{"compound": "LiSc", "space_group": "P4/nmm, tetragonal", "method": "MACE-MPA-0 (machine-learned potential)", "volume of the conventional unit cell [Å³]": 178.5, "number of formula units Z": 4}
{"compound": "Bi₃SBr₇", "space_group": "P3m1, trigonal", "method": "r²SCAN+rVV10", "unit cell volume [Å³]": 366.7, "number of formula units Z": 1, "volume per atom [Å³]": 33.34}
{"compound": "CaSn2S3", "space_group": "I4/mmm", "method": "HSE06 hybrid DFT", "unit-cell volume (Z = 2) [Å³]": 291.3, "volume per atom [Å³]": 24.28}
{"compound": "RhInSn", "space_group": "Fmmm, orthorhombic", "method": "r2SCAN meta-GGA", "volume of the unit cell (Z = 8) [Å³]": 474.5}